First-principles data

| Formula | Symmetry | Functional | Other spins edge below the valence band top [eV] | Other spins edge above the conduction band bottom [eV] |
|---|---|---|---|---|
| cesium silver neptunium iodide (Cs2AgNpI6) | No. 164 | r2SCAN+U | 0.23 | 0.30 |
| Mn3O2F4 | No. 2 | r2SCAN+U | 1.60 | 2.54 |
| K4MnRu4(CO3)8·8H2O | No. 2 | r2SCAN+U+rVV10 | 0.25 | 1.81 |
| Eu2B5O9(OH)·H2O | No. 1 | r2SCAN | 5.18 | 0.18 |
| Fr3PuO4(OH)2·3H2O | C2/c | r2SCAN+U | 0.18 | 0.09 |
| V2OF5 | C2 | r2SCAN+U | 2.79 | 1.08 |
| rubidium magnesium plutonium sulfide (Rb2MgPu2S6) | No. 12 | r2SCAN+rVV10 | 0.83 | 1.24 |
| NiFe2V3(PO4)6 | No. 1 | r2SCAN+U | 0.47 | 0.00 |
| lithium cerium yttrium sulfide (Li3CeY2S6) | No. 12 | r2SCAN | 1.83 | 0.07 |
| K4Ac3NpTe8 | R-3m | r2SCAN+rVV10 | 0.62 | 0.14 |
| Rb2NpBr4F2 | C2/m | r2SCAN+U | 0.38 | 0.62 |
| europium hafnate (Eu2Hf2O7) | No. 227 | r2SCAN | 0.41 | 3.53 |